DFT results

Compound & Symmetry & Functional & Result \\
\hline
C₁₉H₆F₆O₆ & P2₁ & r²SCAN+rVV10 & cell volume V 808.8 Å³; number of formula units Z 2; volume per atom 10.93 Å³ \\
LaOS & Cmce & r2SCAN & cell volume V 469.4 Å³; number of formula units Z 8; volume per atom 19.56 Å³ \\
KYCr₂O₆ & P-6m2 & MACE-MPA-0 (machine-learned potential) & cell volume V 121.0 Å³; number of atoms in the cell 10 \\
Hf₂ON₂ & P1 & r2SCAN & cell volume V (40 atoms) 507.2 Å³ \\
Li₂AlBZrO₆ & R3m & MACE-MPA-0 (machine-learned potential) & cell volume V (hexagonal axes, Z = 3) 419.7 Å³; volume per atom 12.72 Å³ \\
Co₃Ni₃Ge₂Si₂ & Cm & r2SCAN & cell volume V (20 atoms) 242.2 Å³ \\
BaThP₂ & R-3m & HSE06 & cell volume V (hexagonal axes) 356.3 Å³; number of atoms in the cell 12 \\
LaRuRhP2 & I-4m2 & HSE03 & cell volume V 175.8 Å³; number of formula units Z 2; volume per atom 17.58 Å³ \\
ZnAg & C2/m & PBEsol & cell volume V 121.3 Å³; number of atoms in the cell 8 \\
MgZn₅S₂Te₄ & P3m1 & PBEsol & cell volume V 307.9 Å³; number of formula units Z 1 \\
B11 ZrAg & P4/nmm & LDA & cell volume V (Z = 2) 75.52 Å³; volume per atom 18.88 Å³ \\
ordered Al₀.₇₅In₀.₂₅Sb₀.₅As₀.₅ & Pmm2 & PBEsol & cell volume V (8 atoms) 217.9 Å³ \\
Cs₂SCl₄Br₂ & I4/mmm & r²SCAN+D3(BJ)+SOC & cell volume V 552.5 Å³; number of atoms in the cell 18; volume per atom 30.69 Å³ \\
ZnFeO₂ & Pmmm & PBEsol & cell volume V (Z = 1) 38.69 Å³; volume per atom 9.672 Å³ \\
CuCdGaS3 & Cc & r²SCAN+rVV10 & cell volume V 489.1 Å³; number of atoms in the cell 24 \\
InGe₂ & I4/mmm & PBEsol & cell volume V (6 atoms) 125.9 Å³; volume per atom 20.98 Å³ \\
LuAu₂ & I4/mmm & revPBE+D3 & cell volume V 115.4 Å³; number of atoms in the cell 6 \\
Ti2W2C3 & R-3m & r2SCAN & cell volume V (hexagonal axes, 21 atoms) 232.3 Å³ \\
RbBe₂Al₇V₂O₁₈ & R-3m & r2SCAN & cell volume V (hexagonal axes, Z = 3) 984.6 Å³ \\
rock salt potassium fluoride & - & PBEsol+D3(BJ) & cell volume V (8 atoms) 142.7 Å³ \\
TiNbN₂ & P-6m2 & PBE & cell volume V 40.62 Å³; number of formula units Z 1 \\
LaNi5Al2 & I4/mmm & PET-OMat-S (machine-learned potential) & cell volume V (Z = 2) 221.6 Å³ \\
CuAl₃ & Pm-3n & SOGGA11 & cell volume V 128.0 Å³; number of atoms in the cell 8 \\
RbTeSeO₆ & Imma & PBE & cell volume V 523.8 Å³; number of formula units Z 4; volume per atom 14.55 Å³ \\
TaIn₅S₂ & P-6m2 & r2SCAN & cell volume V 189.9 Å³; number of formula units Z 1 \\
NaCu3TiSe4 & P-43m & r2SCAN & cell volume V (Z = 1) 201.2 Å³ \\
rock-salt NaCl & Fm-3m & HSE06+D3 & cell volume V (8 atoms) 168.0 Å³ \\
Ti₇Sn₄ & P6₃/mmc & r2SCAN & cell volume V (Z = 2) 419.8 Å³ \\
KBaBiWO6 & Cm & r2SCAN & cell volume V 306.0 Å³; number of atoms in the cell 20; volume per atom 15.30 Å³ \\
TiAs₂ (titanium diarsenide) & P4/nmm & r2SCAN & cell volume V 102.2 Å³; number of atoms in the cell 6; volume per atom 17.04 Å³ \\
ordered MoFeGe₀.₅Si₀.₅ & Pmc2₁ & r2SCAN & cell volume V 162.1 Å³; number of atoms in the cell 12 \\
Cu23Ag17 & P1 & r2SCAN & cell volume V (40 atoms) 561.2 Å³; volume per atom 14.03 Å³ \\